We ran PET-OMat-S (machine-learned potential) on Cr2CN (Pmmn) and found that its unit cell volume (Z = 2) is 66.15 Å³.
We ran r²SCAN+U on Ca3CuFe12Ti16O48 (P1) and found that its unit cell volume is 834.4 Å³, its number of atoms in the cell is 80 and its volume per atom is 10.43 Å³.
When trigonal Sn₂TeMoS₈ (#156) is calculated with rVV10, the unit cell volume (12 atoms) is 268.3 Å³.
When MgTa2Ir3 (P4/mmm) is calculated with DFT (r2SCAN), the unit cell volume is 93.96 Å³ and the number of atoms in the cell is 6.
We ran DFT (r2SCAN) on cubic Rb₂K₂ZrPo₄ (#195) and found that its unit cell volume (Z = 8) is 3422 Å³.
We ran DFT (r2SCAN) on tetragonal FeBe₃ (#115) and found that its unit cell volume (Z = 3) is 102.6 Å³.
When rhombohedral HfSnS₄ (#166) is calculated with DFT-PBE, the unit cell volume (hexagonal axes) is 399.6 Å³ and the number of formula units Z is 3.
When monoclinic Pd₂MnNiO₄ (#12) is calculated with PET-OMat-S (machine-learned potential), the unit cell volume (16 atoms) is 184.8 Å³.
When orthorhombic Pb₂Sb₂O₄ICl (#38) is calculated with DFT-PBEsol, the unit cell volume is 402.0 Å³ and the number of atoms in the cell is 20.
When SrMg2Sb2 (P-3m1) is calculated with BLYP, the unit cell volume is 159.7 Å³ and the number of formula units Z is 1.
We ran DFT (r2SCAN) on trigonal Al₃As₂Sb (#156) and found that its unit cell volume (6 atoms) is 149.9 Å³.
When monoclinic LiSeAsS (#8) is calculated with SCAN, the unit cell volume (Z = 2) is 163.9 Å³.
We ran DFT (r2SCAN) on tetragonal Pd₁₅InSn₄ (#123) and found that its unit cell volume (20 atoms) is 320.2 Å³.
We ran DFT (r2SCAN) on hexagonal Fe₆SnGe (#187) and found that its unit cell volume (8 atoms) is 105.9 Å³ and its volume per atom is 13.24 Å³.
When CrB4 (Pnnm) is calculated with DFT (r2SCAN), the unit cell volume is 72.90 Å³, the number of formula units Z is 2 and the volume per atom is 7.290 Å³.
We ran DFT (LDA) on Co2Ga3 (P-3m1) and found that its unit cell volume (5 atoms) is 64.38 Å³.
When BiTaC2 (P3m1) is calculated with PBE+D3(BJ), the unit cell volume is 208.2 Å³ and the number of formula units Z is 3.
When trigonal Sb₂Al₂P₃As (#156) is calculated with PET-OMat-S (machine-learned potential), the unit cell volume is 215.1 Å³ and the number of formula units Z is 1.
We ran DFT (r2SCAN) on NaH3F4 (R32) and found that its unit cell volume (hexagonal axes) is 263.5 Å³ and its number of formula units Z is 3.
We ran HSE06+D3 on Hf2ZrSSe5 (Cm) and found that its unit cell volume is 454.7 Å³ and its number of atoms in the cell is 18.
We ran DFT-PBEsol on Cs2Tl3I2Br3 (C2/m) and found that its unit cell volume (Z = 2) is 850.4 Å³.
We ran OFR2 on cubic NbRuAs (#216) and found that its unit cell volume is 206.9 Å³, its number of atoms in the cell is 12 and its volume per atom is 17.24 Å³.
We ran DFT (LDA) on Al5P2As3 (R3m) and found that its unit cell volume (hexagonal axes) is 642.3 Å³, its number of formula units Z is 3 and its volume per atom is 21.41 Å³.
When monoclinic CsRbH₂Br₂Cl₂ (#5) is calculated with vdW-DF-cx, the unit cell volume is 478.1 Å³, the number of formula units Z is 2 and the volume per atom is 29.88 Å³.
When tetragonal CoCuSn₄ (#123) is calculated with MACE-MPA-0 (machine-learned potential), the unit cell volume is 128.4 Å³ and the number of formula units Z is 1.
We ran SevenNet-0 (machine-learned potential) on monoclinic BiSbTe₄ (#12) (remark: doubtful: it relaxed to a cell whose proportions differ from the given one's by over 8%) and found that its unit cell volume is 418.0 Å³, its number of atoms in the cell is 12 and its volume per atom is 34.84 Å³.
We ran hybrid DFT (HSE06) on cubic Ba₂HgMoO₆ (#225) and found that its unit cell volume is 598.6 Å³ and its number of formula units Z is 4.
When orthorhombic Li₂ZnF₄ (#65) is calculated with DFT (r2SCAN), the unit cell volume (Z = 2) is 144.6 Å³.
We ran DFT-PBE on rhombohedral lanthanum aluminium oxide (#167) and found that its unit cell volume (hexagonal axes, Z = 6) is 334.8 Å³.
When CuSn2As3 (Cc) is calculated with DFT-PBEsol, the unit cell volume (Z = 4) is 606.4 Å³ and the volume per atom is 25.27 Å³.
When tetragonal VAu (#123) is calculated with PET-OMat-S (machine-learned potential), the unit cell volume is 31.33 Å³ and the number of formula units Z is 1.
When bulk Janus 3R-MoSSe is calculated with GFN1-xTB (tight binding) (remark: doubtful: it relaxed to a cell whose proportions differ from the given one's by over 8%), the unit cell volume (hexagonal axes, Z = 3) is 169.2 Å³.